| Crystal | Symmetry | Method | Calculated band gap E_g [eV] |
|---|---|---|---|
| Nb2VSiGe5 | C2 | DFT (LDA) | 0.00 |